[r2SCAN+U] MnAgF6 (P-1, triclinic): DOS effective mass md* of the conduction band = 2.8 mₑ, effective density of states for electrons at T = 300 K = 1.2e+20 cm^-3, energy offset of the next same-spin conduction band = 2.15 eV, separation between Ec↑ and Ec↓ = 2.69 eV, effective hole mass = 12 mₑ, density-of-states mass md* for holes = 6.9 mₑ